Computed values

| compound | symmetry | method | DMC correction to the cohesive energy [eV/atom] |
|---|---|---|---|
| K$_2$BaF$_4$ | #141 | diffusion Monte Carlo on cohesion (with LDA's fixed nodes, against r²SCAN) | -0.06 |